Computed values

crystal; space group; case; lab value; method; remark; result
Sr₂Pt₅B₄; C2/m, no. 12; -; -; r2SCAN meta-GGA; -; "bare intraband plasma frequency ħω_p 3.33 eV; unscreened plasma energy (minimum over polarisation directions) 2.09 eV; lowest plasmon energy ħω_pl 14.18 eV; α_s (opaque sample) 47 %; visible light transmission (VLT) through a 10 nm film 29 %; spectral width of the indefinite-permittivity range 0.17 eV"
Y₃Mg₃RhPt₂; P6̄2m, no. 189; -; -; r2SCAN meta-GGA; -; "nearest-neighbour bond length d(Mg–Rh) 2.70 angstrom; nearest-neighbour bond length d(Mg–Pt) 2.85 angstrom; nearest-neighbour bond length d(Y–Rh) 3.00 angstrom"
ScIrSi₃; I4mm, no. 107; -; -; DFT-LDA; doubtful: it includes the strain energy of another functional's geometry; ΔE_f -0.68 eV per atom
Nb₆PtSn; Pm3̄, no. 200; -; -; r2SCAN meta-GGA; -; "V_zz at the Nb nucleus -6.34 ×10²¹ V/m²; electric field gradient asymmetry η at the niobium nucleus 0.90; absolute value of the nuclear quadrupole coupling constant of niobium 49.1 MHz; highest nuclear quadrupole resonance frequency of niobium 7.62 MHz; V_zz at the Pt nucleus 0.00 ×10²¹ V/m²; V_zz at the Sn nucleus 0.00 ×10²¹ V/m²"
K2BaNpO5; Immm; -; -; r2SCAN meta-GGA; -; magnetization M 0.00 μB/atom
C₁₂H₂₄CaCl₂N₆O₇; C2, no. 5; -; -; r²SCAN+rVV10; -; "mean Ca on-site force constant 145 N/m; mean C on-site force constant 830 N/m; mean O on-site force constant 475 N/m; mean N on-site force constant 813 N/m; mean H on-site force constant 246 N/m; mean Cl on-site force constant 41 N/m"
Zr₅Al₃N; P6₃/mcm, no. 193; -; -; r2SCAN meta-GGA; -; computed bandgap 0.00 eV
Cu3AgAl3; P1; P1 order with 42% unlike pairs; -; HSE06 hybrid DFT; -; D(E) averaged from about 0.4 eV below to about 0.4 eV above E_F 0.227 states/eV per atom
SrCu2GaF8; P-1; -; -; r²SCAN+U; -; V/N 13.3 A^3/atom
Ti₃IrO; I4/mcm, no. 140; -; -; r2SCAN meta-GGA; -; ρ_calc 8.70 g/cm3
SrZnCl₄; I4₁/a, no. 88; -; -; r²SCAN+rVV10; -; magnetization M 0.00 μB/atom
CsEr₅S₈; C2/m, no. 12; -; -; r²SCAN+rVV10 shifted to the HSE06 gap; 4f levels left out; "energy at which direct absorption first reaches 1 per micrometre 3.32 eV; computed absorption threshold measured from the band-gap energy 0.31 eV; energy at which direct absorption first reaches 10 per micrometre 3.85 eV; direct contribution to the absorption coefficient at 589 nm 0.00 per μm; maximum theoretical PV efficiency for a 0.5-micrometer-thick absorber (direct absorption only) 1.8 %"
La₅In₂Sb; I4/mcm, no. 140; -; -; r2SCAN meta-GGA; -; "Fermi-level DOS projected onto La 5d orbitals (per eV per La atom) 1.19; Fermi-level DOS projected onto La 4f orbitals (per eV per La atom) 0.11; Fermi-level DOS projected onto In 5s orbitals (per eV per In atom) 0.019; Fermi-level DOS projected onto In 5p orbitals (per eV per In atom) 0.29; Fermi-level DOS projected onto Sb 5s orbitals (per eV per Sb atom) 0.011; Fermi-level DOS projected onto Sb 5p orbitals (per eV per Sb atom) 0.11"
MgCdGe2P4; I-4; (101) surface, ending in half a plane of P over Cd, from the bulk band edges; -; HSE06 hybrid DFT; -; surface IP 5.25 eV
Ba₂Mg₃Pd₂; C2/m, no. 12; -; -; r2SCAN meta-GGA; -; "absorption cross section per particle volume (C_abs/V) for a small sphere immersed in water, 400 to 700 nm 29 μm²/μm³; absorption cross section per particle volume (C_abs/V) for a small sphere immersed in water, 700 to 1350 nm 5.9 μm²/μm³"
Bi₂MgRhO₆; P2₁/c, no. 14; -; -; r2SCAN meta-GGA; -; "second-order elastic constant C11 210 GPa; second-order elastic constant C12 78.1 GPa; second-order elastic constant C13 58.2 GPa; second-order elastic constant C22 178 GPa; second-order elastic constant C23 69.7 GPa; second-order elastic constant C33 191 GPa"
C₄H₉N; P2₁/c, no. 14; -; -; r²SCAN+rVV10; -; "V_zz at the N nucleus -9.24 ×10²¹ V/m²; electric field gradient asymmetry η at the nitrogen nucleus 0.37; absolute value of the nuclear quadrupole coupling constant of nitrogen 4.57 MHz; highest nuclear quadrupole resonance frequency of nitrogen 3.84 MHz"
Pd₆Au₅Al; Immm, no. 71; neutral v_Pd defect (next to 1 Al, 7 Au and 5 Pd), 24-atom simulation cell; -; HSE06 hybrid DFT; -; D(E) averaged from about 0.4 eV below to about 0.4 eV above E_F 0.236 states/eV per atom
CGeSi₃; Imm2, no. 44; -; -; DFT (PBEsol); -; D(E) averaged from about 0.4 eV below to about 0.4 eV above E_F 0.084 states/eV per atom
Mn₃MoO₆; R3̄, no. 148; -; -; optB88-vdW+U; -; V/N 12.1 A^3/atom
Cu₅As; Cmmm, no. 65; -; -; r2SCAN meta-GGA; -; "ω_p 6.62 eV; v_F,rms 8.32 ×10⁵ m/s; interconnect figure of merit ρλ 9.72 ×10⁻¹⁶ Ω m²; smallest principal plasma frequency 6.10 eV; ω_p,max 7.11 eV; resistivity scaling figure of merit ρλ for the best axis 8.64 ×10⁻¹⁶ Ω m²"
LiMnIO6; P312; -; -; HSE06 hybrid DFT; -; computed bandgap 3.95 eV
BeGa₂SiN₄; I4̄2m, no. 121; -; -; r2SCAN meta-GGA; -; "elastic shear modulus 139 GPa; modulus of elasticity 343 GPa"
MgCr₂O₄; Fd3̄m, no. 227; -; linear thermal expansion coefficient 7.9 10⁻⁶/K (298 to 1273 K); r²SCAN, quasi-harmonic to first order; -; "mean linear thermal expansion coefficient at 300 K from r2SCAN 4.6 ppm/K; mean linear CTE (300–1000 K, r2SCAN) 6.4 ppm/K; Grüneisen γ (300 K, r²SCAN) 0.90; r2SCAN thermal pressure coefficient at 300 K 2.55 MPa/K"